Compound  Space group  System  Functional  Remark  Result
Cd2Zn4S3Se3  P3m1, No. 156  under biaxial strain of +1% in the (10-10) plane  HSE06  without LO-TO splitting  highest optical phonon frequency at Γ 318 cm-1
Mg2CdO3  P42/mmc  -  PBEsol  -  lowest Γ-point phonon frequency excluding acoustic modes (imaginary reported as negative) 35.41 cm-1; average κL at 300 K 8.434 W/(m K); lattice thermal conductivity perpendicular to the c axis at 300 K 8.163 W/(m K); lattice contribution to the c-axis thermal conductivity at 300 K 8.977 W/(m K); orientation-averaged phonon thermal conductivity at 300 K for isotopically pure material 8.701 W/(m K)